Simulation summary

r2SCAN meta-GGA predicts that InTi4N5 [#162] has a net magnetic moment of 0.00 μB/formula unit.
r2SCAN+rVV10 predicts that K2AuBi [#63] has a total spin moment of 0.00 μB/formula unit.